Task: estimate the r²SCAN+rVV10 with HSE06 band edges result for the Rh (110)/cubic ZnS (110) contact (remark: this method failed a lab check: a barrier's change between two metals on one substrate).
Answer: electron barrier 1.54 eV and hole barrier 1.87 eV

Q: What does r²SCAN with hybrid band edges give for ZrₓTi₁₋ₓO₂ (x = 0.9)/1L-MoSe₂ (remark: a learned potential made the glass; this method failed its lab check)?
A: The electron barrier is 1.371 eV and the hole barrier is 2.355 eV.

Task: estimate the r²SCAN with HSE06 band edges result for Au on Si(110).
Answer: electron barrier 0.72 eV and hole barrier 0.40 eV
In the lab, Au on Si shows a Schottky barrier for electrons of 0.83 eV ((111) face, n-type, not corrected for image-force lowering, internal photoemission yield) and a Schottky barrier for holes of 0.34 eV (p-type).

Q: What does r²SCAN with HSE06 band edges give for ZrZn on GaN(10-10) (remark: this method failed its lab check)?
A: The electron barrier is 0.78 eV and the hole barrier is 2.38 eV.

Task: estimate the r²SCAN+rVV10 with HSE06 band edges result for the cubic NbN (100)/SiC (100) [F4̄3m] contact (remark: this method failed a lab check: a barrier's change between two metals on one substrate).
Answer: electron barrier 1.01 eV and hole barrier 1.22 eV

Q: What does r²SCAN+rVV10 with HSE06 band edges give for the ThGe (100)/BaZnF₄ (010) contact (remark: this method failed a lab check: a barrier's change between two metals on one substrate)?
A: The electron barrier is 0.69 eV and the hole barrier is 6.48 eV.

Task: estimate the r²SCAN+rVV10 with HSE06 band edges result for P63/mmc Ta2AlC(0001) on Ia-3 AgSbF6(110) (remark: this method failed a lab check: a barrier's change between two metals on one substrate).
Answer: electron barrier 0.36 eV and hole barrier 2.97 eV

Task: estimate the r²SCAN with HSE06 band edges result for LaPd3 on BeTe(001) (remark: this method failed its lab check).
Answer: electron barrier 1.65 eV and hole barrier 0.76 eV

Task: estimate the r²SCAN+rVV10 with HSE06 band edges result for I4/mmm Pt2Si(112) on P4/nmm SrHCl(001) (remark: this method failed a lab check: a barrier's change between two metals on one substrate).
Answer: electron barrier 3.10 eV and hole barrier 1.95 eV

Q: What does r²SCAN with HSE06 band edges give for the H-terminated diamond (100)/ScIr interface (remark: this method failed its lab check)?
A: The electron barrier is 4.89 eV and the hole barrier is 0.41 eV.

Q: What does r²SCAN with hybrid band edges give for Si₀.₇Ta₀.₃O₂.₁₅/InP (remark: a learned potential made the glass; this method failed its lab check)?
A: The electron barrier is 2.918 eV and the hole barrier is 3.788 eV.

Task: estimate the r²SCAN+rVV10 with HSE06 band edges result for the YSi (001)/Sc₄C₃ (110) contact (remark: this method failed a lab check: a barrier's change between two metals on one substrate).
Answer: electron barrier 0.91 eV and hole barrier 0.06 eV

Task: estimate the r²SCAN with HSE06 band edges result for Co on β-Ga2O3(100) (remark: this method failed its lab check).
Answer: electron barrier 0.60 eV and hole barrier 3.59 eV

Task: estimate the r²SCAN+rVV10 with HSE06 band edges result for R-3m LiPb(11-20) on F-43m GaN(110) (remark: this method failed a lab check: a barrier's change between two metals on one substrate).
Answer: electron barrier 1.01 eV and hole barrier 1.99 eV

Task: estimate the r²SCAN with HSE06 band edges result for the AlN (0001̄)/AuCu₃ interface (remark: this method failed its lab check).
Answer: electron barrier 3.60 eV and hole barrier 2.00 eV

Q: What does r²SCAN+rVV10 with HSE06 band edges give for the Ga (001)/La₂TiO₅ (001) contact (remark: this method failed a lab check: a barrier's change between two metals on one substrate)?
A: The electron barrier is 1.14 eV and the hole barrier is 3.95 eV.

Task: estimate the r²SCAN+rVV10 with HSE06 band edges result for the Hf (0001)/Ba₃MgNb₂O₉ (0001) contact (remark: this method failed a lab check: a barrier's change between two metals on one substrate).
Answer: electron barrier 0.20 eV and hole barrier 4.06 eV

Task: estimate the r²SCAN with HSE06 band edges result for the GaAs (110)/NiSi interface (remark: this method failed a lab check: a barrier's change between two contacts on one III–V crystal; this method failed a lab check: a barrier's change between two nitrides or other such compounds on Si or Ge).
Answer: electron barrier 0.596 eV and hole barrier 0.629 eV

Task: estimate the r²SCAN with HSE06 band edges result for the GaAs (100)/Zr₂Pd interface (remark: this method failed its lab check).
Answer: electron barrier 0.51 eV and hole barrier 0.71 eV

Task: estimate the r²SCAN+rVV10 with HSE06 band edges result for the Zr (0001)/Ca₅P₃O₁₂F (0001) contact (remark: this method failed a lab check: a barrier's change between two metals on one substrate).
Answer: electron barrier 2.87 eV and hole barrier 4.67 eV

Task: estimate the HSE06 result for the interface between Pt(311) and GaN(101̄0) (remark: an idealized interface; the same calculation in r2SCAN failed its lab check on Si and Ge).
Answer: electron barrier 1.94 eV and hole barrier 1.25 eV

Q: What does r²SCAN with HSE06 band edges give for Ir on InGaAs2(110) (remark: this method failed a lab check: a barrier's change between two contacts on one III–V crystal; this method failed a lab check: a barrier's change between two nitrides or other such compounds on Si or Ge)?
A: The electron barrier is -0.197 eV and the hole barrier is 0.716 eV.

Task: estimate the r²SCAN+rVV10 with HSE06 band edges result for P63/mmc NbSe2(0001) on Immm LiC(011), fit 3 (remark: this method failed a lab check: a barrier's change between two metals on one substrate).
Answer: electron barrier 3.69 eV and hole barrier 0.953 eV

Task: estimate the r²SCAN+rVV10 with HSE06 band edges result for the SmRh (100)/NaCl (100) contact (remark: this method failed a lab check: a barrier's change between two metals on one substrate; 4f levels left out).
Answer: electron barrier 1.85 eV and hole barrier 4.84 eV

Task: estimate the r²SCAN with HSE06 band edges result for ScCu on InGaAs2(001) (remark: this method failed its lab check).
Answer: electron barrier -0.48 eV and hole barrier 1.00 eV

Q: What does r²SCAN+rVV10 with HSE06 band edges give for TiAl(101) on ZnF2(110) (rutile structure)?
A: The electron barrier is 1.30 eV.

Q: What does r²SCAN+rVV10 with HSE06 band edges give for R-3m Y2C(0001) on R3m InSe(0001) (remark: this method failed a lab check: a barrier's change between two metals on one substrate)?
A: The electron barrier is -0.22 eV and the hole barrier is 1.34 eV.

Task: estimate the r²SCAN+rVV10 with HSE06 band edges result for Fm-3m Cu(111) on P21/c Ba2Bi2O5(10-1) (remark: this method failed a lab check: a barrier's change between two metals on one substrate).
Answer: electron barrier 0.897 eV and hole barrier 1.83 eV

Task: estimate the r²SCAN+rVV10 with HSE06 band edges result for the Li (110)/KO (111) contact (remark: this method failed a lab check: a barrier's change between two metals on one substrate).
Answer: electron barrier 3.21 eV and hole barrier 1.03 eV

Task: estimate the r²SCAN with HSE06 band edges result for the H-terminated diamond (111)/Cr₃Ge interface (remark: this method failed its lab check).
Answer: electron barrier 4.81 eV and hole barrier 0.49 eV

Q: What does r²SCAN+rVV10 with HSE06 band edges give for the Au (110)/cubic ZrO₂ (110) contact (remark: this method failed a lab check: a barrier's change between two metals on one substrate)?
A: The electron barrier is 2.12 eV and the hole barrier is 2.87 eV.
Measurements on Au on ZrO2 find a Schottky barrier for electrons of 3.5 eV (ALD film on (100) Si, internal photoemission).

Task: estimate the r²SCAN+rVV10 with HSE06 band edges result for P-6m2 MoP(10-10) on Pmc21 ScAlN2(010) [wurtzite (10-10)], fit 2 (remark: this method failed a lab check: a barrier's change between two metals on one substrate).
Answer: electron barrier 1.15 eV and hole barrier 3.06 eV